[r²SCAN] Li3Zn2SbO6 [C2/m, No. 12]: volume of the unit cell (24 atoms) = 230.4 Å³
[GFN1-xTB (tight binding)] bulk Janus 3R-MoSSe (remark: doubtful: it relaxed to a cell whose proportions differ from the given one's by over 8%): unit cell volume (hexagonal axes, 9 atoms) = 167.7 Å³